Computed values

compound & space group & functional & remark & result \\
\hline
orthorhombic CaIr2B2 & Fddd & DFT-r2SCAN & - & unit-cell volume 585.9 Å³; number of atoms in the cell 40; volume per atom 14.65 Å³ \\
La5Ga2 & Ibam & DFT-r2SCAN & - & unit-cell volume 850.9 Å³; number of atoms in the cell 28 \\
tetragonal CaLa4S5 & I4/m & r²SCAN+rVV10 & - & unit-cell volume 495.8 Å³; number of atoms in the cell 20 \\
monoclinic Cs3NpF6 & C2/m & DFT-r2SCAN & - & unit-cell volume (20 atoms) 507.2 Å³ \\
pyrochlore Er2Sn2O7 & - & DFT-r2SCAN & - & unit-cell volume 1103 Å³; number of atoms in the cell 88 \\
rhombohedral NiFe & R-3m & EAM (force field) & - & unit-cell volume (hexagonal axes) 67.43 Å³; number of formula units Z 3 \\
orthorhombic Sc2MnFeGe2 & Ibam & DFT-r2SCAN & - & unit-cell volume (Z = 4) 408.7 Å³ \\
orthorhombic Sr2AgZn & Amm2 & PET-OMAD-S (machine-learned potential) & - & unit-cell volume 242.1 Å³; number of formula units Z 2; volume per atom 30.27 Å³ \\
hexagonal AgLiO & P63/mmc & SCAN & - & unit-cell volume 67.26 Å³; number of formula units Z 2 \\
rhombohedral MgZrN2 & R-3m & DFT-HSE06 & - & unit-cell volume (hexagonal axes, Z = 3) 136.3 Å³ \\
tetragonal ZnInAlTe4 & I-4 & PET-MAD-S 1.6 (machine-learned potential) & - & unit-cell volume 459.0 Å³; number of formula units Z 2; volume per atom 32.79 Å³ \\
rhombohedral Hg3Zn2Te5 & R3m & SevenNet-0+D3(BJ) (machine-learned potential) & - & unit-cell volume (hexagonal axes) 963.8 Å³; number of formula units Z 3; volume per atom 32.13 Å³ \\
monoclinic C10H4N2S2 & P21/c & HSE06+D3(BJ) & - & unit-cell volume (Z = 2) 444.0 Å³; volume per atom 12.33 Å³ \\
orthorhombic LuHf2Ir3Co3In3 & Imm2 & DFT-PBEsol & not the ground state & unit-cell volume (24 atoms) 385.5 Å³ \\
orthorhombic AgBiTe2 & Fdd2 & r²SCAN+D4 & - & unit-cell volume (32 atoms) 966.1 Å³ \\
rhombohedral Ba3Ga4O9 & R-3m & DFT-PBEsol & - & unit-cell volume (hexagonal axes) 605.7 Å³; number of formula units Z 3; volume per atom 12.62 Å³ \\
rock-salt MgSe & - & DFT-r2SCAN & - & unit-cell volume (Z = 4) 163.2 Å³ \\
cubic Co2P & Fm-3m & DFT-r2SCAN & - & unit-cell volume 133.1 Å³; number of formula units Z 4 \\
CaTl3 & Pm-3m & DFT (LDA) & - & unit-cell volume (Z = 1) 103.1 Å³ \\
tetragonal RbAgO & I4/mmm & TPSS & - & unit-cell volume 607.8 Å³; number of atoms in the cell 24 \\
HfZr2Pt4Bi4 & I-42m & DFT-r2SCAN & - & unit-cell volume (22 atoms) 540.5 Å³ \\
tetragonal B7N6As & I-4m2 & SevenNet-l3i5 (machine-learned potential) & doubtful: it relaxed to a cell whose proportions differ from the given one's by over 8% & unit-cell volume 190.1 Å³; number of formula units Z 2 \\
tetragonal ScTi2PtN & I4/mcm & DFT-r2SCAN & - & unit-cell volume (Z = 4) 288.8 Å³ \\
monoclinic BaTeF6 & C2 & DFT-PBEsol & - & unit-cell volume 268.5 Å³; number of atoms in the cell 16 \\
YB & Cmcm & HSE03 & - & unit-cell volume 146.9 Å³; number of atoms in the cell 8; volume per atom 18.37 Å³ \\
trigonal In5AlP6 & P3m1 & PET-MAD-S 1.6 (machine-learned potential) & - & unit-cell volume (Z = 1) 297.8 Å³ \\
monoclinic MgHgSe2 & Cm & DFT-r2SCAN & - & unit-cell volume 223.0 Å³; number of formula units Z 2 \\
orthorhombic Na2LiTe3 & Cmcm & PBEsol+D3(BJ) & - & unit-cell volume 653.3 Å³; number of formula units Z 4 \\
Zr2CoSi2 & C2/m & DFT-r2SCAN & - & unit-cell volume 319.8 Å³; number of atoms in the cell 20 \\
monoclinic K2RuBr6 & C2/m & r²SCAN+rVV10 & - & unit-cell volume (Z = 4) 1059 Å³; volume per atom 29.41 Å³ \\
monoclinic ordered Ge0.75Si0.25 & C2/m & MACE-MPA-0 (machine-learned potential) & - & unit-cell volume (32 atoms) 720.0 Å³; volume per atom 22.50 Å³ \\
trigonal Ce8BiTh3O24 & P3m1 & DFT-r2SCAN & - & unit-cell volume (Z = 1) 496.4 Å³; volume per atom 13.79 Å³ \\